DFT results

Compound	Space group	Theory	Remark	Result
ZrTiZnGa intermetallic	No. 119	rev-vdW-DF2	-	cell volume 135.8 Å³; number of formula units Z 2; volume per atom 16.97 Å³
ScPt2Cu intermetallic	No. 139	HSE12s	-	cell volume 122.5 Å³; number of atoms in the cell 8
bismuth aluminum oxide BiAlO3	No. 25	PBE+D3(BJ)	-	cell volume (5 atoms) 61.33 Å³
beryllium zinc sulfide BeZnS2	No. 156	MACE-MPA-0 (machine-learned potential)	-	cell volume (4 atoms) 69.37 Å³; volume per atom 17.34 Å³
D03-ordered Fe3Al	-	revTPSS	-	cell volume (16 atoms) 182.9 Å³
W5Au intermetallic	No. 65	r²SCAN+SOC	-	cell volume 192.9 Å³; number of formula units Z 2
As2TeS2	C2/c	optB86b-vdW	-	cell volume (Z = 4) 516.8 Å³
InScZnO4	R3m	GGA-PBEsol	-	cell volume (hexagonal axes, Z = 3) 262.7 Å³
lithium oxide LiO2	No. 62	r²SCAN	-	cell volume (Z = 4) 108.4 Å³
BaPd2Cd9	I41/amd	r²SCAN	-	cell volume 1059 Å³; number of atoms in the cell 48
corundum-type Mg4Ta2O9	-	optB88-vdW	-	cell volume 328.5 Å³; number of atoms in the cell 30; volume per atom 10.95 Å³
6H-RbMgF3	-	GGA-PBEsol	-	cell volume (30 atoms) 418.8 Å³
KAg2AsO4	No. 121	SevenNet-l3i5 (machine-learned potential)	-	cell volume 259.6 Å³; number of atoms in the cell 16; volume per atom 16.23 Å³
Y3Ni2PdAl3 intermetallic	No. 174	GGA-PBE	-	cell volume 169.9 Å³; number of atoms in the cell 9
SrZn2F6	C2/m	r²SCAN	-	cell volume 263.4 Å³; number of atoms in the cell 18
La4IrSn8 intermetallic	No. 25	r²SCAN	-	cell volume 371.5 Å³; number of formula units Z 1; volume per atom 28.58 Å³
Hf6Ni7Ga16	Fm-3m	r²SCAN	-	cell volume (Z = 4) 1704 Å³
(C4H5O2N3)(NH3)	P1	r²SCAN+D4	-	cell volume (18 atoms) 153.9 Å³; volume per atom 8.550 Å³
LaMoN3	P21/m	HSE	-	cell volume (Z = 2) 166.9 Å³
Ta6W5Pb2 intermetallic	No. 139	r²SCAN	-	cell volume 495.6 Å³; number of atoms in the cell 26
lanthanum cobalt boride LaCo2B2	No. 139	PET-OMAD-S (machine-learned potential)	-	cell volume 127.6 Å³; number of formula units Z 2
zirconium titanium palladium silicide ZrTiPd2Si4	No. 99	HSE03	-	cell volume 122.9 Å³; number of atoms in the cell 8
ruthenium tantalum telluride RuTa4Te4	No. 15	r²SCAN	-	cell volume 1046 Å³; number of formula units Z 4
BaPdPb2Sn	I4mm	r²SCAN	-	cell volume (10 atoms) 291.3 Å³
orthorhombic NiGe	Pnma	PET-OMAD-S (machine-learned potential)	-	cell volume (Z = 4) 104.8 Å³
B2 TiCo	Pm-3m	LDA	doubtful	cell volume (Z = 1) 24.48 Å³
Ag2HgGeSe4	No. 121	r²SCANh	-	cell volume (Z = 2) 423.4 Å³
CrRu2Pt6 intermetallic	No. 12	GGA-PBEsol	not the ground state	cell volume (Z = 2) 257.5 Å³
Na2AgSn intermetallic	No. 216	LDA	-	cell volume (Z = 4) 327.4 Å³; volume per atom 20.46 Å³
K4Ge(P2S6)2	No. 15	optB88-vdW	-	cell volume (Z = 4) 2143 Å³
potassium hafnium zirconium nitride K2HfZr3N6	No. 38	r²SCAN	-	cell volume 375.4 Å³; number of atoms in the cell 24; volume per atom 15.64 Å³
Tl2VSe2F	No. 11	r²SCAN	-	cell volume (Z = 2) 276.4 Å³